According to r2SCAN+rVV10, a SiH/WSe2 van der Waals heterostructure has an adhesion energy of 9.90 meV Å⁻², an interlayer distance d of 2.772 angstrom and an interface dipole Δ of 0.006 eV.